Calculated properties

According to r²SCAN, Mn3As2 (P-3m1) has a mass per unit volume of 5.62 g/cm³ and an E_coh of 3.49 eV per atom.